| Formula | Theory | Remark | Hole barrier [eV] |
|---|---|---|---|
| Co3Cd on amorphous ZrO2 | r2SCAN with HSE06 band edges | a learned potential made the glass; doubtful | 3.88 |
| zirconia with a magnesium metal gate | r2SCAN with HSE06 band edges | a learned potential made the glass; doubtful | 4.41 |